First-principles data

crystal & symmetry & case & functional & remark & result \\
\hline
Am2O(PO4)2 & Cmce & - & r2SCAN meta-GGA & - & electrons per atom (filled shells, O 2p) 4.8; band centre from the valence band top (filled shells, O 2p) -3.03 eV \\
MgFeIrO6 & P-31c & - & r2SCAN+U & - & electrons per atom (filled shells, Fe 3d) 5.6; band centre from the Fermi level (filled shells, Fe 3d) -6.20 eV; electrons per atom (filled shells, Ir 5d) 5.9; band centre from the Fermi level (filled shells, Ir 5d) -5.76 eV; electrons per atom (filled shells, O 2p) 4.9; band centre from the Fermi level (filled shells, O 2p) -3.33 eV \\
intermetallic Sr₃In₂Sn₂ & C2/m & - & r2SCAN meta-GGA & - & states at Fermi level with spin-orbit coupling 0.35 per eV per atom \\
intermetallic Ca₂Ag₄Al₅ & Fmmm & - & r2SCAN meta-GGA & - & states at the Fermi level per eV per atom of its element (Ca 3d) 0.27; states at the Fermi level per eV per atom of its element (Ag 4d) 0.043; states at the Fermi level per eV per atom of its element (Al 3p) 0.32 \\
non-crystalline SiMgON (24.2 at.% Si, 16.8 at.% Mg, 46.6 at.% O and 12.4 at.% N) & - & - & r2SCAN with HSE06's shift & a learned potential made the glass & computed Tauc gap 5.498 eV; refractive index at 633 nm 1.671 \\
cesium thallium cobalt bromide (CsTlCo₂Br₆) & C2/c & - & r2SCAN+U+rVV10 & - & volume 33.6 Å³/atom \\
Cu3 N1 O3 Se1 & R3c & - & DFT (PBEsol) & - & elastic constant C44 6.20 GPa \\
lithium thallium manganese iodide (LiTlMnI₄) & I4̄ & - & HSE06 hybrid DFT & - & computed band gap 3.81 eV \\
intermetallic FeCo₂NiPd & P1 & - & r2SCAN meta-GGA & doubtful: it includes the strain energy of another functional's geometry & energy relative to the P-1 order with 80% unlike pairs 9.291 meV/atom \\
intermetallic CaAgBi & P6₃mc & Ca-site vacancy (V_Ca) & HSE06 hybrid DFT & - & transition level above valence band (0/-1) 0.00 eV; transition level below conduction band (0/-1) 0.13 eV; transition level above valence band (-1/-2) 0.02 eV; transition level below conduction band (-1/-2) 0.11 eV \\
barium scandium selenide (Ba₂Sc₂Se₅) & Pnna & - & r2SCAN meta-GGA & - & density 4.86 g/cm³; energy above competing phases 102 meV/atom; cohesive energy 4.83 eV/atom \\
intermetallic Ca₄MgGa & C2/c & - & r2SCAN meta-GGA & - & mean Bader charge (Ca) 1.15 e; mean Bader charge (Mg) -2.29 e; mean Bader charge (Ga) -2.33 e \\
Fe2 La3 N3 Si2 & I4/mmm & - & r2SCAN meta-GGA & - & permittivity at 633 nm (ε1) 7.0; permittivity at 633 nm (ε2) 8.5 \\
Cd1 Ge1 O8 P2 & C2/m & - & r2SCAN meta-GGA & - & energy above hull 8 meV/atom; cohesive energy 4.98 eV/atom; density 4.56 g/cm³ \\
intermetallic AgZn₂Ga(110) slab & P4/mmm & thickness t = 4.8 Å & r2SCAN meta-GGA & - & surface energy 0.51 J/m2 \\
silver antimony diselenide (AgSbSe₂) & I4₁/amd & - & r2SCAN meta-GGA & - & mean Bader charge (Ag) 0.40 e; mean Bader charge (Sb) 0.96 e; mean Bader charge (Se) -0.68 e \\